First-principles data

derived from HSE06, and from the study of self-trapping (r2SCAN+rVV10, with the carrier's self-interaction removed), with any spin-orbit correction gives (NH4)3NaSn4F12 (space group P1) a theoretical band gap (including any spin-orbit correction) minus the self-trapped hole level depth of 1.68 eV.